DFT results

Formula & Space group & Method & Remark & Result & experiment \\
\hline
monoclinic K3NpO4(OH)2·2H2O & P21/c & DFT (r2SCAN) & - & energy above hull (E_hull) 0.0 meV atom⁻¹; cohesion energy 4.19 eV per atom; density ρ 3.71 g/cc; formation energy with SOC -1.785 eV per atom & - \\
monoclinic BaTc2O8 & C2/m & DFT (r2SCAN) & - & energy above hull (E_hull) 0.0 meV atom⁻¹; cohesion energy 5.36 eV per atom; density ρ 4.24 g/cc & - \\
triclinic Na2BiCuF8 & P-1 & r2SCAN+U & - & energy above hull (E_hull) 86 meV atom⁻¹; density ρ 4.95 g/cc; formation energy with SOC -2.330 eV per atom & - \\
orthorhombic ZrSnF6 & Cmme & r2SCAN+rVV10 & - & energy above hull (E_hull) 7 meV atom⁻¹; cohesion energy 5.31 eV per atom; density ρ 4.88 g/cc; formation energy with SOC -3.463 eV per atom & ZrSnF6 (phase not stated): density 4.21 g/cm³ (298 K) \\
polar lithium osmate & - & DFT (r2SCAN) & - & energy above hull (E_hull) 0.0 meV atom⁻¹; cohesion energy 5.16 eV per atom; density ρ 8.33 g/cc; formation energy with SOC -1.523 eV per atom & - \\
K2UTiS6 & Cm & DFT (r2SCAN) & - & energy above hull (E_hull) 93 meV atom⁻¹; cohesion energy 4.40 eV per atom; density ρ 3.80 g/cc; formation energy with SOC -1.454 eV per atom & - \\
orthorhombic Rb4AuCl3 & Cmmm & r2SCAN+rVV10 & - & energy above hull (E_hull) 39 meV atom⁻¹; cohesion energy 3.12 eV per atom; density ρ 3.69 g/cc; formation energy with SOC -1.720 eV per atom & - \\
trigonal LiTbTe2 & P-3m1 & r2SCAN+rVV10 & 4f levels left out & energy above hull (E_hull) 0.0 meV atom⁻¹; density ρ 6.17 g/cc; formation energy with SOC -1.516 eV per atom & - \\
monoclinic CsAu2UI8 & C2/m & r2SCAN+rVV10 & - & energy above hull (E_hull) 58 meV atom⁻¹; cohesion energy 2.90 eV per atom; density ρ 5.82 g/cc; formation energy with SOC -0.724 eV per atom & - \\
BaFe4Ti2O11 & C2/c & r2SCAN+U & - & energy above hull (E_hull) 34 meV atom⁻¹; density ρ 5.25 g/cc & - \\
orthorhombic KCuHfTe2S & Cmcm & r2SCAN+rVV10 & - & energy above hull (E_hull) 28 meV atom⁻¹; cohesion energy 4.37 eV per atom; density ρ 6.18 g/cc; formation energy with SOC -1.063 eV per atom & - \\
monoclinic Ni3Ti3Te2O16 & Cm & r2SCAN+U & - & energy above hull (E_hull) 123 meV atom⁻¹; density ρ 5.02 g/cc; formation energy with SOC -1.830 eV per atom & - \\
orthorhombic lead zirconate & Amm2 & DFT (r2SCAN) & - & energy above hull (E_hull) 41 meV atom⁻¹; cohesion energy 6.11 eV per atom; density ρ 7.84 g/cc; formation energy with SOC -2.641 eV per atom & PbZrO3 (Pbam): density 8.3 g/cm³ \\
monoclinic KNa2RhF6 & P21/c & DFT (r2SCAN) & - & energy above hull (E_hull) 43 meV atom⁻¹; cohesion energy 3.94 eV per atom; density ρ 3.49 g/cc & - \\
orthorhombic zinc orthostannate & Cmmm & DFT (r2SCAN) & - & energy above hull (E_hull) 51 meV atom⁻¹; cohesion energy 4.19 eV per atom; density ρ 6.36 g/cc; formation energy with SOC -1.682 eV per atom & Zn2SnO4 (spinel, Fd-3m): density 6.393 g/cm³ (X-ray density) \\
monoclinic K3Na2PuO6 & C2/m & DFT (r2SCAN) & - & energy above hull (E_hull) 8 meV atom⁻¹; cohesion energy 4.21 eV per atom; density ρ 4.54 g/cc; formation energy with SOC -2.181 eV per atom & - \\
EuRe2O8 & P-3m1 & r2SCAN+rVV10 & - & energy above hull (E_hull) 2 meV atom⁻¹; cohesion energy 5.90 eV per atom; density ρ 6.19 g/cc; formation energy with SOC -2.148 eV per atom & - \\
monoclinic CsY5Te8 & C2/m & r2SCAN+rVV10 & - & energy above hull (E_hull) 6 meV atom⁻¹; cohesion energy 4.72 eV per atom; density ρ 5.18 g/cc; formation energy with SOC -1.675 eV per atom & - \\
monoclinic PbCd2Ni2O6 & C2/m & r2SCAN+U & - & energy above hull (E_hull) 76 meV atom⁻¹; density ρ 7.82 g/cc; formation energy with SOC -1.151 eV per atom & - \\
monoclinic C2H5CuO4P & P21/c & r2SCAN+rVV10 & - & energy above hull (E_hull) 179 meV atom⁻¹; cohesion energy 4.43 eV per atom; density ρ 2.39 g/cc & - \\
monoclinic Rb3NdTm2Te6 & C2/m & r2SCAN+rVV10 & 4f levels left out & energy above hull (E_hull) 2 meV atom⁻¹; density ρ 5.65 g/cc & - \\
monoclinic calcium cyanamide & P21/c & DFT (r2SCAN) & - & energy above hull (E_hull) 67 meV atom⁻¹; cohesion energy 5.78 eV per atom; density ρ 2.36 g/cc & CaCN2 (R-3m): density 2.29 g/cm³ (given as specific gravity) \\
Na5GaSn2 & P21/m & DFT (r2SCAN) & - & energy above hull (E_hull) 18 meV atom⁻¹; cohesion energy 2.07 eV per atom; density ρ 2.89 g/cc; formation energy with SOC -0.232 eV per atom & - \\
monoclinic Rb3AgCu2Cl8 & C2/m & r2SCAN+U+rVV10 & - & energy above hull (E_hull) 54 meV atom⁻¹; density ρ 3.34 g/cc & - \\